First-principles data

Calculations on Hg6S5Se (space group P3m1) with PBEsol yield a unit cell volume of 311.2 Å³, a number of atoms in the cell of 12 and a volume per atom of 25.94 Å³.
With r²SCAN+U+rVV10, we obtain for KAgCuCl5 (space group #15) a conventional cell volume (Z = 4) of 802.6 Å³.
Calculations on AuCAs (space group P2/m) with r²SCAN+rVV10 yield a conventional cell volume (72 atoms) of 1175 Å³ and a volume per atom of 16.32 Å³.
Calculations on TaH2 (space group Fm-3m) with r2SCAN yield a unit cell volume (Z = 4) of 91.80 Å³.
Calculations on PbO (space group Fm-3m) with optPBE-vdW yield a cell volume (8 atoms) of 147.0 Å³ and a volume per atom of 18.38 Å³.
Calculations on RhPd (space group #123) with LDA yield a conventional cell volume of 27.42 Å³ and a number of atoms in the cell of 2.
With PET-MAD-S 1.6 (machine-learned potential), we obtain for CdHgSe2 (space group #115) a conventional cell volume of 117.3 Å³, a number of formula units Z of 1 and a volume per atom of 29.32 Å³.
With r2SCAN, we obtain for Fe3AuNi8 (space group #47) a cell volume V (Z = 1) of 137.5 Å³.
With r2SCAN, we obtain for CsBr3 (space group #62) a unit cell volume (16 atoms) of 646.0 Å³.
Calculations on GeSiO4 (space group #4) with PET-MAD-S 1.6 (machine-learned potential) yield a volume of the conventional unit cell of 174.1 Å³ and a number of formula units Z of 2.
With r²SCAN+SOC, we obtain for NbW2AlN4 (space group P3m1) a volume of the conventional unit cell (Z = 1) of 93.84 Å³.
With r2SCAN, we obtain for PdCu2Si (space group #69) a conventional cell volume of 200.6 Å³, a number of formula units Z of 4 and a volume per atom of 12.54 Å³.
Calculations on CsW2O6F (space group #5) with r²SCAN+rVV10 yield a volume of the unit cell of 952.2 Å³ and a number of atoms in the cell of 60.
Calculations on CuPt-ordered In0.5Ga0.5As with PBEsol yield a cell volume (hexagonal axes, 12 atoms) of 305.6 Å³ and a volume per atom of 25.46 Å³.
Calculations on orthoferrite EuFeO3 (space group Pnma) with r²SCAN+U yield a volume of the unit cell (20 atoms) of 232.4 Å³.
With r2SCAN, we obtain for Sr2PbGe2 (space group #65) a unit cell volume (Z = 2) of 290.6 Å³.
Calculations on Pb4SeBr6 (space group #8) with r²SCAN+rVV10 yield a unit cell volume (Z = 2) of 675.4 Å³.
With MS2, we obtain for zinc-blende SnC a volume of the unit cell of 128.0 Å³ and a number of atoms in the cell of 8.
Calculations on TaNb3C2N2 (space group #187) with PET-OMat-S (machine-learned potential) yield a volume of the unit cell of 88.78 Å³ and a number of formula units Z of 1.
With r²SCAN+rVV10, we obtain for LiCu2ZnTe4 (space group #121) a cell volume V of 421.9 Å³ and a number of formula units Z of 2.
Calculations on NaLuVO4 (space group I4mm) with PBE yield a unit cell volume (Z = 2) of 160.7 Å³.
With r2SCAN, we obtain for Zr2CuH (space group #119) a unit cell volume of 121.9 Å³ and a number of atoms in the cell of 8.
With MACE-MPA-0 (machine-learned potential), we obtain for TaRuCo2 (space group P4/mmm) a volume of the unit cell (4 atoms) of 52.36 Å³.
Calculations on CaZnOTe (space group #186) with TM yield a volume of the unit cell of 167.9 Å³, a number of atoms in the cell of 8 and a volume per atom of 20.99 Å³.